First-principles data

Formula, Space group, System, Method, Remark, Result
P-4m2 AlInAs2(100) [zincblende (110)] on Cmcm BaPdS2(110), -, -, r2SCAN+rVV10 with HSE06 band edges, -, valence offset (film less substrate) 0.63 eV; conduction offset (film less substrate) 0.83 eV
Ga6P3AsSb2, P3m1, -, PET-OMAD-S (machine-learned potential), -, shear modulus (Hill average) 34.74 GPa; Young's modulus (Hill average) 88.19 GPa; elastic constant C11 113.5 GPa; elastic constant C12 40.15 GPa; elastic constant C13 34.41 GPa; elastic constant C33 129.3 GPa
orthorhombic barium tetrafluorostannate, "Amm2, no. 38", -, r2SCAN meta-GGA, -, bulk over shear modulus 2.73; longitudinal sound speed 3.65 km/s; transverse sound speed 1.81 km/s; mean sound speed 2.03 km/s; Debye temperature 227 K; minimum lattice thermal conductivity 0.57 W/(m K)
tetragonal MgFePd₂, "P4/mmm, no. 123", -, r2SCAN meta-GGA, -, field gradient Vzz (Pd) 2.06 ×10²¹ V/m²; field gradient's asymmetry (Pd) 0.00; quadrupole coupling size (Pd) 32.9 MHz; highest NQR line (Pd) 9.87 MHz
tetragonal Hf₂NiRhCu₂Al₂, "P4̄m2, no. 115", -, r2SCAN meta-GGA, -, density 9.90 g/cm³
Li2Rh3B2, Pbam, -, r2SCAN meta-GGA, -, energy of formation -0.53 eV/atom
CaZr2IrO8, Cmmm, -, r2SCAN meta-GGA, -, hole mass (along a) 0.91 m_e; hole mass (along b) 1.0 m_e; hole mass (along c) 27 m_e
FeGa₃(111)/KErTe₂(0001) interface, -, -, r2SCAN+rVV10, -, work of separation 0.65 J/m²; shortest distance across 2.77 Å; interface dipole 3.00 eV
cubic MgPdAuGa, "F4̄3m, no. 216", -, r2SCAN meta-GGA, -, shear modulus 29.1 GPa; Young's modulus 81.0 GPa; Poisson ratio 0.39; density 10.4 g/cm³; hydrostatic bulk modulus 122 GPa; universal anisotropy index 4.0
tetragonal KOsO₄, "I4₁/a, no. 88", -, r2SCAN meta-GGA, -, electron density of states mass 7.6 m_e; effective density of conduction states at 300 K 5.3e+20 per cm³; distance to the next conduction band of its spin 0.26 eV; hole mass 21 m_e; hole density of states mass 29 m_e; effective density of valence states at 300 K 4e+21 per cm³
Na6WO6, R-3, at 600 K, r2SCAN meta-GGA, -, frequency below which heat is carried (50%) 65 cm-1; frequency below which heat is carried (90%) 237 cm-1
orthorhombic NiAg₃O₆, "Cmmm, no. 65", with the lattice vectors of NiCu₃O₆, r2SCAN meta-GGA, -, density of states within about 0.2 eV of the Fermi level 0.680 states/eV per atom
tetragonal Mo₄IrRhNi₂, "P4/mmm, no. 123", -, r2SCAN meta-GGA, -, volume 13.8 Å³/atom
Y2Pt3Al4Ge, P-4m2, -, r2SCAN meta-GGA, -, "electrons per atom (filled shells, Ge 4s) 1.3; band centre from the Fermi level (filled shells, Ge 4s) -9.09 eV; electrons per atom (filled shells, Ge 4p) 2.9; band centre from the Fermi level (filled shells, Ge 4p) -4.03 eV"
hexagonal HfAuGa, "P6̄m2, no. 187", -, PBEsol+SOC, -, phonon energy below which half of the resistivity at 77 K lies 11 meV
amorphous Ca2Ta2O7 on 4H-SiC, -, -, r2SCAN with hybrid band edges, a learned potential made the glass, hole barrier 2.942 eV
triclinic C₅H₁₆NO₅P, "P1̄, no. 2", -, r2SCAN+rVV10, -, mean Bader basin volume (C) 8.5 Å³; mean Bader basin volume (H) 4.7 Å³; mean Bader basin volume (P) 2.9 Å³; mean Bader basin volume (O) 16.8 Å³; mean Bader basin volume (N) 7.3 Å³
orthorhombic CaHfRu₆B₄, "Pmmm, no. 47", -, r2SCAN meta-GGA, -, interband ε2 (0.5 eV) 70; interband ε2 (0.75 eV) 60; interband ε2 (1 eV) 57; interband ε2 (1.25 eV) 34; interband ε2 (1.5 eV) 18; interband ε2 (2 eV) 12
triclinic yttrium selenite, "P1̄, no. 2", -, r2SCAN meta-GGA, -, strongest infrared line 670 cm-1; strongest infrared line's intensity 1836 km/mol; total infrared intensity 8966 km/mol; highest polar longitudinal frequency 926 cm-1
orthorhombic strontium bismuth niobate, "Cmc2₁, no. 36", point defect Sn_Bi, r2SCAN with HSE06 band edges, -, emission width at 300 K (hole capture at charge -1) 0.63 eV
La2RuGaSb, P4/mmm, -, vdW-DF-cx, -, density of states within about 0.2 eV of the Fermi level 0.450 states/eV per atom
monoclinic AgMgP₂O₇, "C2, no. 5", -, r2SCAN meta-GGA, -, largest spin moment within a sphere 0.48 μB
monoclinic Sr₂SnI₆, "C2/m, no. 12", biaxially strained by -1.5% in the (001) plane, r2SCAN+rVV10, -, computed smallest direct gap 2.831 eV
hexagonal La₆Ni₄RuAl₃Sn, "P6̄m2, no. 187", -, r2SCAN meta-GGA, -, permittivity at 633 nm (ε1) -1.2; permittivity at 633 nm (ε2) 21